Calculated properties

r²SCAN+rVV10 run on lutetium tritelluride in No. 63 finished: total magnetic moment = 0.00 μB/formula unit
r²SCAN run on half-Heusler titanium nickel tin finished: net moment = 0.00 μB/formula unit
r²SCAN+rVV10 run on Mo6Li3NaSe6S2 in No. 146 finished: net magnetic moment = 0.00 μB per formula unit
PBEsol run on TiCr4C5 in No. 166 (remark: another spin order may be lower) finished: net moment per formula unit = 3.66 μB
r²SCAN run on Hf2Cu2O5 in No. 14 finished: total spin moment per formula unit = 0.00 μB
r²SCAN run on In3PdIrTi3 in No. 174 finished: magnetic moment per formula unit = 0.09 μB
PBEsol run on Fe3Co3Pb2C2 in P-4m2 (remark: another spin order may be lower) finished: net magnetic moment = 2.16 μB per formula unit
r²SCANh run on Ag3La12CaGe4S28 in No. 143 (remark: the magnetic order is undecided) finished: total spin moment = 1.00 μB per formula unit